First-principles data

| Crystal | Symmetry | Method | Result |
|---|---|---|---|
| hafnium ruthenium silicide (Hf2Ru3Si4) | C2/c | r2SCAN | unit cell volume 1052 Å³; number of formula units Z 8; volume per atom 14.61 Å³ |
| Cu8As3Se | Pmma | r2SCAN | cell volume (Z = 2) 339.8 Å³; volume per atom 14.16 Å³ |